Calculated properties

Q: What does HSE give for Ba2Lu2O5 [Ima2]?
A: The calculated least direct gap is 3.80 eV, the calculated band gap with spin-orbit coupling is 3.75 eV and the calculated least direct gap with spin-orbit coupling is 3.75 eV.

Task: estimate the r²SCAN result for Ti5Si3B [#193].
Answer: volume 14 Å³/atom

Q: What does r²SCAN with HSE06 band edges give for a rubidium self-interstitial (Rb_i) in rubidium tungstate (Rb2WO4) [#12] (in the growth that favours it most) (remark: further charges may be stable)?
A: The formation energy with Fermi level at valence band top (charge +1) is -2.90 eV, the formation energy with Fermi level at valence band top (charge 0) is 1.83 eV and the formation energy with Fermi level at valence band top (charge -1) is 8.83 eV.

Task: estimate the r²SCAN+rVV10 result for MnTc2O8 [C2/m].
Answer: nearest neighbours (Tc–O) 1.69 Å and nearest neighbours (Mn–O) 2.07 Å